Calculated properties

SrSnO3 (space group Imma), +1% biaxial strain in the (100) plane by HSE06 → maximum distance from O to its first-shell neighbors 2.076 angstrom, out-of-plane strain normal to (100) -0.637 %